NiPt₂Zr₃Ge₃ (space group #156) / r²SCAN / unit cell volume (9 atoms) 168.1 Å³
SrBaNI (space group #160) / PET-OMAD-S (machine-learned potential) / unit cell volume (hexagonal axes) 339.4 Å³ / number of formula units Z 3 / volume per atom 28.28 Å³